KNaBi2Ti4O12 (space group Amm2) was studied in r2SCAN shifted to the HSE06 gap, where its n<sub>a</sub>(589 nm) equals 2.22, its refractive index along the b axis at 589 nm equals 2.22 and its refractive index n<sub>c</sub> at 589 nm equals 2.25.

Within r2SCAN, SrAg<sub>2</sub>GeS<sub>4</sub> (space group I222, #23) is found to have a bulk elastic modulus of 48 GPa.

Within r2SCAN, Ti<sub>3</sub>Mo<sub>2</sub>Pt (space group Cmmm, #65) is found to have an ε″ (interband, 3 eV) of 19 and an ε″ (interband, 5 eV) of 12.

Within r2SCAN+U and HSE06, Ba<sub>2</sub>NiTe<sub>4</sub>O<sub>10</sub>Cl<sub>2</sub> (space group P-1, #2) is found to have an ε<sub>inf</sub> of 3.58, a vibrational part of the static dielectric constant of 12.3, a refr. index of 1.89, a Δn of 0.242, a below-bandgap Fresnel reflectance of 0.095 and an electronic polarizability volume of 39.0 Å³ per formula unit.